First-principles data

Formula; Space group; System; Method; Remark; Result
Zn0.41In0.38Sn0.21O1.4 glass; -; -; r²SCAN+rVV10; a learned potential made the glass; "harmonic phonon specific heat at 500 K 0.463 J/(g K); harmonic phonon specific heat at 600 K 0.476 J/(g K)"
CaYAgSe3; P21/m; at 300 K; r²SCAN+rVV10; -; "lattice thermal conductivity κL in the a direction 1.3 W m⁻¹ K⁻¹; lattice thermal conductivity along the b axis 1.8 W m⁻¹ K⁻¹; lattice thermal conductivity along the c axis 1.1 W m⁻¹ K⁻¹"
CsCaIrCl6; P312; -; r²SCAN+rVV10; -; "energy above the convex hull 65 meV atom⁻¹; atomization energy per atom 3.82 eV/atom; mass per unit volume 3.33 g/cm³; DFT+SOC formation energy -1.779 eV/atom"
AgSn4(PO4)6; P-1; at T = 300 K; r2SCAN; -; 50% thermal conductivity accumulation frequency at 100 nm grain size 56 1/cm
Fe0.67B0.17P0.16 glass; -; -; r2SCAN; a learned potential made the glass; "harmonic phonon specific heat at 100 K 0.241 J/(g K); harmonic phonon specific heat at 150 K 0.347 J/(g K); harmonic phonon specific heat at 200 K 0.413 J/(g K); harmonic phonon specific heat at 250 K 0.454 J/(g K); harmonic phonon specific heat at 300 K 0.481 J/(g K); harmonic phonon specific heat at 400 K 0.513 J/(g K)"
Ti3S3Se2Te; R3; P = 2 GPa; rVV10; -; lowest Γ-point phonon frequency excluding acoustic modes (imaginary reported as negative) 100.2 1/cm
Hf2TiS5Se; Cm; +3% uniaxial strain along [100]; r²SCAN+D3(BJ); -; lowest Γ-point phonon frequency excluding acoustic modes (imaginary reported as negative) -25.15 1/cm
Zr3Ge; P4_2/n; neutral missing Ge atom (v_Ge), Ge-rich; r2SCAN; -; defect formation energy without geometry optimisation 4.20 eV
Ti3CS3; P21/m; -; r2SCAN; -; "interband ε2 at 0.5 eV 10; interband ε2 at 0.75 eV 11; interband ε2 at 1 eV 20; interband ε2 at 1.25 eV 19; interband ε2 at 1.5 eV 14; interband ε2 at 2 eV 13"
BaCaTa2O7; Immm; electrons; HSE06+SOC; -; "(S²σ/τ)_max at T = 300 K 6.9 ×10¹⁰ W/(m K² s); (S²σ/τ)_max at T = 600 K 19 ×10¹⁰ W/(m K² s); (S²σ/τ)_max at T = 900 K 31 ×10¹⁰ W/(m K² s)"
CsRb(SH)2; Pm; -; HSE06; -; "calculated minimum direct band gap 4.24 eV; calculated Eg (with SOC) 4.22 eV"
Cd3Te2Se; Cc; -; r²SCAN+rVV10; -; heat of formation -0.58 eV/atom
TlUSeS2; Pmmn; -; r²SCAN+rVV10; -; "energy above the convex hull 54 meV atom⁻¹; atomization energy per atom 4.61 eV/atom; mass per unit volume 7.42 g/cm³; DFT+SOC formation energy -1.162 eV/atom"
CaCl2-type calcium bromide; Pnnm; -; r²SCAN+SOC; -; "SOC-induced valence-band spin splitting 0.00 meV; valence-band spin-splitting constant 0.00 eV Å; conduction-band spin splitting 0.00 meV; k-linear conduction-band spin-splitting coefficient 0.00 eV Å"
SrIr2B2; Fddd; -; r2SCAN; -; "mean onsite force constant of the strontium atoms 97 N/m; mean onsite force constant of the iridium atoms 305 N/m; mean onsite force constant of the boron atoms 193 N/m"
Ni4Pd5Ag; P4/mmm; -; r2SCAN; -; "EFG tensor eigenvalue Vzz for Ag -1.23 ×10²¹ V/m²; quadrupole asymmetry parameter for silver 0.00"